First-principles data

* PtCu6 (R-3m): r2SCAN meta-GGA energy above hull (E_hull) 52 meV atom⁻¹, cohesive energy E_c 4.20 eV/atom, Fermi-level density of states 0.29 per eV per atom, unenhanced Sommerfeld coefficient γ 4.83 mJ/(mol K²), mass per unit volume 11.29 g/cm³, heat of formation with spin-orbit effects included -0.040 eV/atom
* Ti5NiGa4 (P4/mmm): r2SCAN meta-GGA energy above hull (E_hull) 49 meV atom⁻¹, cohesive energy E_c 4.43 eV/atom, Fermi-level density of states 0.68 per eV per atom, unenhanced Sommerfeld coefficient γ 15.9 mJ/(mol K²), mass per unit volume 6.38 g/cm³
* MgRu2Te5 (Pmn21): PET-MAD, harmonic, on a structure that the potential relaxed and DFT didn't edge ratio ν_high/ν_low of the lowest-lying vibrational band gap predicted by an ML potential (1 for a gapless spectrum) 1.11, zero-point vibrational energy (ZPVE) from a machine-learning interatomic potential 27.8 meV atom⁻¹, S_vib (298 K, MLIP) 285.6 J/(mol K)
* CsCoS2 (Immm): PBEsol+DMFT Sommerfeld parameter γ 21.392 mJ/(mol K²)
* Ba3Zr2VO9 (C2/m): r²SCAN+U 50 K vibrational entropy 24 J/(mol K), 100 K vibrational entropy 94 J/(mol K), 200 K vibrational entropy 237 J/(mol K), 298 K vibrational entropy 351 J/(mol K), 600 K vibrational entropy 585 J/(mol K), 1000 K vibrational entropy 770 J/(mol K)
* Mn6BP (C2): r2SCAN meta-GGA energy above hull (E_hull) 69 meV atom⁻¹, cohesive energy E_c 3.87 eV/atom, Fermi-level density of states 0.54 per eV per atom, unenhanced Sommerfeld coefficient γ 10.24 mJ/(mol K²), mass per unit volume 6.65 g/cm³
* LaAu12Al6 (R-3m): r2SCAN meta-GGA energy above hull (E_hull) 73 meV atom⁻¹, cohesive energy E_c 3.90 eV/atom, Fermi-level density of states 0.24 per eV per atom, unenhanced Sommerfeld coefficient γ 10.6 mJ/(mol K²), mass per unit volume 12.49 g/cm³, heat of formation with spin-orbit effects included -0.408 eV/atom
* YbAuIn (P-62m): r2SCAN meta-GGA energy above hull (E_hull) 0.0 meV atom⁻¹, cohesive energy E_c 3.42 eV/atom, Fermi-level density of states 0.95 per eV per atom, unenhanced Sommerfeld coefficient γ 6.72 mJ/(mol K²), mass per unit volume 11.66 g/cm³, heat of formation with spin-orbit effects included -0.834 eV/atom
* BaYCuTe3 (Cmcm): r²SCAN+rVV10 50 K vibrational entropy 48.0 J/(mol K), 100 K vibrational entropy 119.4 J/(mol K), 200 K vibrational entropy 212.4 J/(mol K), 298 K vibrational entropy 270.0 J/(mol K), 600 K vibrational entropy 373.8 J/(mol K), 1000 K vibrational entropy 450.0 J/(mol K)
* LiCo2Si (Fm-3m): PBEsol+DMFT Sommerfeld parameter γ 4.784 mJ/(mol K²)
* Cu2Mg(PO4)2 (P21/c): harmonic phonons (r²SCAN+U, with PBEsol+U's Born charges) high-to-low edge ratio of the lowest vibrational band gap in r2SCAN with a Hubbard U correction (1 if no gap exists) 1.08, E_ZPE (r²SCAN+U) 87.7 meV atom⁻¹, r2SCAN+U vibrational entropy S_vib at 298 K 217 J/(mol K), phonon heat capacity at 298 K in the harmonic approximation (r2SCAN+U) 217 J/(mol K)
* MnRhZn2 (Fm-3m): r2SCAN meta-GGA energy above hull (E_hull) 0.0 meV atom⁻¹, cohesive energy E_c 3.27 eV/atom, Fermi-level density of states 0.28 per eV per atom, unenhanced Sommerfeld coefficient γ 2.64 mJ/(mol K²), mass per unit volume 8.80 g/cm³
* ZrPdAl (P63/mmc): r2SCAN meta-GGA energy above hull (E_hull) 57 meV atom⁻¹, cohesive energy E_c 5.20 eV/atom, Fermi-level density of states 0.54 per eV per atom, unenhanced Sommerfeld coefficient γ 3.84 mJ/(mol K²), mass per unit volume 7.23 g/cm³
* Sc3ZnN (Imma): r2SCAN meta-GGA energy above hull (E_hull) 0.0 meV atom⁻¹, cohesive energy E_c 4.78 eV/atom, Fermi-level density of states 0.11 per eV per atom, unenhanced Sommerfeld coefficient γ 1.30 mJ/(mol K²), mass per unit volume 4.25 g/cm³
* Y2SiS (I41/amd): r2SCAN meta-GGA energy above hull (E_hull) 17 meV atom⁻¹, cohesive energy E_c 5.58 eV/atom, Fermi-level density of states 0.15 per eV per atom, unenhanced Sommerfeld coefficient γ 1.44 mJ/(mol K²), mass per unit volume 4.24 g/cm³
* RuSi2 (Cmce): r²SCAN, harmonic ratio of upper to lower edge energy of the lowest-energy phonon gap with the r2SCAN meta-GGA (taken as 1 if gapless) 1, r2SCAN zero-point vibrational energy 56.1 meV atom⁻¹, entropy of lattice vibrations at 298 K at the r2SCAN level 58.5 J/(mol K)
* Y6In2N (Fm-3m): r2SCAN meta-GGA energy above hull (E_hull) 61 meV atom⁻¹, cohesive energy E_c 4.57 eV/atom, Fermi-level density of states 0.81 per eV per atom, unenhanced Sommerfeld coefficient γ 17.19 mJ/(mol K²), mass per unit volume 5.62 g/cm³
* Zr6AuIn (Pm-3): r2SCAN meta-GGA energy above hull (E_hull) 1 meV atom⁻¹, cohesive energy E_c 5.33 eV/atom, Fermi-level density of states 0.89 per eV per atom, unenhanced Sommerfeld coefficient γ 16.80 mJ/(mol K²), mass per unit volume 8.28 g/cm³, heat of formation with spin-orbit effects included -0.352 eV/atom
* Cu3Ag4 (I4/mmm): r2SCAN meta-GGA energy above hull (E_hull) 52 meV atom⁻¹, cohesive energy E_c 3.26 eV/atom, Fermi-level density of states 0.28 per eV per atom, unenhanced Sommerfeld coefficient γ 4.62 mJ/(mol K²), mass per unit volume 9.98 g/cm³
* Pd6Si (Cmcm): r2SCAN meta-GGA energy above hull (E_hull) 44 meV atom⁻¹, cohesive energy E_c 4.49 eV/atom, Fermi-level density of states 0.45 per eV per atom, unenhanced Sommerfeld coefficient γ 7.42 mJ/(mol K²), mass per unit volume 10.71 g/cm³
* MgPuI4 (P2/m): r²SCAN+rVV10 energy above hull (E_hull) 45 meV atom⁻¹, cohesive energy E_c 3.16 eV/atom, Fermi-level density of states 0.06 per eV per atom, unenhanced Sommerfeld coefficient γ 0.90 mJ/(mol K²), mass per unit volume 5.71 g/cm³, heat of formation with spin-orbit effects included -1.202 eV/atom
* Ba3BiN (P63/mmc): r²SCAN, harmonic ratio of upper to lower edge energy of the lowest-energy phonon gap with the r2SCAN meta-GGA (taken as 1 if gapless) 1.25, r2SCAN zero-point vibrational energy 21.8 meV atom⁻¹, entropy of lattice vibrations at 298 K at the r2SCAN level 235.0 J/(mol K)
* Y3BiO7 (Cmcm): r2SCAN meta-GGA isochoric molar heat capacity at 50 K 36 J/(mol K), isochoric molar heat capacity at 100 K 98 J/(mol K), isochoric molar heat capacity at 200 K 180 J/(mol K), isochoric molar heat capacity at 298 K 220 J/(mol K), isochoric molar heat capacity at 600 K 258 J/(mol K), isochoric molar heat capacity at 1000 K 268 J/(mol K)
* MgPd4Cu (C2/m): r2SCAN meta-GGA energy above hull (E_hull) 36 meV atom⁻¹, cohesive energy E_c 3.99 eV/atom, Fermi-level density of states 0.45 per eV per atom, unenhanced Sommerfeld coefficient γ 6.30 mJ/(mol K²), mass per unit volume 9.82 g/cm³